{"formula": "TiIrO4", "sg": "#7", "xc": "r²SCAN", "cell volume (24 atoms) [Å³]": 254.6}
{"formula": "Hf3ZrS8", "sg": "#12", "xc": "PET-OMat-S+D3(BJ) (machine-learned potential)", "cell volume [Å³]": 517.8, "number of formula units Z": 2}
{"formula": "TbCo5P3", "sg": "Pnma", "xc": "r²SCAN", "cell volume [Å³]": 434.9, "number of atoms in the cell": 36}
{"formula": "2H-tungsten(IV) telluride", "xc": "DFT-LDA", "cell volume [Å³]": 143.4, "number of atoms in the cell": 6}
{"formula": "zinc telluride", "xc": "GGA-PBEsol", "cell volume (Z = 4) [Å³]": 223.4, "volume per atom [Å³]": 27.93}
{"formula": "cadmium metagermanate ilmenite", "xc": "HSE", "cell volume (hexagonal axes, 30 atoms) [Å³]": 339.3, "volume per atom [Å³]": 11.31}
{"formula": "AuRh7", "sg": "#225", "xc": "HSE", "cell volume (Z = 4) [Å³]": 447.4}
{"formula": "LaNiGa2", "sg": "Cmmm", "xc": "GGA-PBEsol", "cell volume (Z = 4) [Å³]": 306.6}
{"formula": "YAgO2", "sg": "#12", "xc": "SCAN+rVV10", "cell volume [Å³]": 130.3, "number of atoms in the cell": 8}
{"formula": "MgCoCrO4", "sg": "#62", "xc": "PBE+U", "cell volume [Å³]": 259.6, "number of atoms in the cell": 28}
{"formula": "K2CrF6", "sg": "I4/mmm", "xc": "r2SCAN+rVV10", "cell volume [Å³]": 259.7, "number of atoms in the cell": 18}
{"formula": "Bi2IrO5", "sg": "#71", "xc": "r2SCAN+rVV10", "cell volume (16 atoms) [Å³]": 208.3, "volume per atom [Å³]": 13.02}